compound; symmetry; functional; result
HgPb2S2Se; C2/c; DFT-r2SCAN; "cell volume V 645.6 Å³; number of atoms in the cell 24"
BaMoSe4; I4_1/a; WC; "unit cell volume (Z = 4) 732.6 Å³; volume per atom 30.52 Å³"